Calculated properties

LiAgGa2Se4 [I-4]; DFT (PBEsol); bulk modulus B_0 48 GPa
TeO2 [P-1], holes; r²SCAN + spin-orbit coupling; thermopower at 600 K for a doping level of 1e+18 cm⁻³ 766 μV K⁻¹; thermopower at 600 K for a doping level of 1e+19 cm⁻³ 568 μV K⁻¹; thermopower at 600 K for a doping level of 1e+20 cm⁻³ 370 μV K⁻¹; thermopower at 600 K for a doping level of 1e+21 cm⁻³ 169 μV K⁻¹
AlBaO8P2 [P-3m1]; optB88-vdW; density of states N(E) averaged over approximately E_F ± 0.4 eV 0.510 states/eV per atom
Al2Sn2S5 [Pna21]; DFT (r2SCAN); powder SHG coefficient 13.6 pm/V; largest second-harmonic generation d coefficient for all-parallel polarisations 22.9 pm/V; Miller's ratio 0.069 pm/V
RbGdMo2O8 [P-3m1]; hybrid DFT (HSE06); computed smallest direct gap 5.54 eV
Cl6MgRb4 [R-3c]; r²SCAN+rVV10; distance to the convex hull 0.0 meV per atom; E_coh per atom 3.48 eV atom⁻¹; calculated density 2.89 g cm⁻³
ScMgZrPd [P4mm]; DFT (r2SCAN); formation energy from the elements -0.39 eV atom⁻¹
NdPt2 (110)/GaP (110) interface; r²SCAN+rVV10 (remark: this method failed a lab check: work of separation); work of interfacial separation 2.09 J m-2
O9Si3SnSr [P-6c2], T = 600 K; DFT (r2SCAN); κ_L,a 1.9 W m-1 K-1; lattice thermal conductivity κ_l in the b direction 1.9 W m-1 K-1; lattice thermal conductivity along the c axis 2.8 W m-1 K-1
Ag2BaMgO8V2 [P-3], vacancy on the Ag sublattice (v(Ag)); r²SCAN with HSE06 band edges (remark: further charges may be stable); zero-phonon line for electron capture in charge state 0 3.49 eV; relaxation energy E_rel (electron capture, initial charge 0) 1.09 eV; mean phonon energy ħω for electron capture at q = 0 51 meV; lower bound on the HR factor for electron capture at charge 0 21.5; vertical emission energy for radiative electron capture by the 0 state 2.40 eV
BaPdSnSi2 [I4mm], neutral Pd-on-Si antisite, 25-atom cell; TM; density of states N(E) averaged over approximately E_F ± 0.4 eV 0.385 states/eV per atom
r-boron monosulfide [R-3m]; rev-vdW-DF2; volume per atom 13.7 Å³/atom
CsCu3Se4Ti [P21/m]; r²SCAN+rVV10; electron eff. mass (8° off the (100) normal) 1.7 m_0; m_e* (8° from [001]) 4.6 m_0; electron m* (∥ b) 7.1 m_0
Heusler Fe2GeMn; DFT (r2SCAN); Ge 4p PDOS per atom integrated over occupied states 3.4; barycentre of the filled part of the Ge 4p band referenced to the Fermi energy -4.60 eV
Pd3S3Se2W [Cm]; r²SCAN+D3(BJ)+SOC; volume per atom 18.7 Å³/atom
Al4AuSr [Cmcm]; DFT (r2SCAN); free-carrier plasma energy without interband screening 4.76 eV; lowest of the three principal unscreened plasma energies 3.41 eV; first (lowest) plasmon energy 13.51 eV; plasmonic FOM (−Re ε/Im ε) at 633 nm 0.12; solar absorptance at zero transmittance 35 %; daylight transmittance of a 10 nm film 18 %